First-principles data

Compound, Space group, Method, Result
PtCuAl, "Imm2, #44", GGA-PBEsol, VRH Poisson's ratio 0.343; longitudinal acoustic velocity (polycrystalline average) 4.834 km/s; transverse elastic wave velocity in the polycrystal 2.363 km/s; θ_D from elastic constants 333.0 K
C₁₃H₁₈N₂O₄, "P-1, #2", r2SCAN+rVV10, computed E_g (direct) 3.16 eV
MgGeN₂(100) [Pna2₁]/Pb₃O₄(100) [Pbam] stack, -, r2SCAN+rVV10 with HSE06 band edges, valence band offset E_v(film) − E_v(substrate) 0.72 eV; conduction band offset E_c(film) − E_c(substrate) 3.15 eV
Hf3InC, Cmcm, r²SCAN, "CIE L* 74; CIELAB a* (+ red, − green) 0.00; CIELAB b* (+ yellow, − blue) 3; CIE 1976 a,b chroma 3"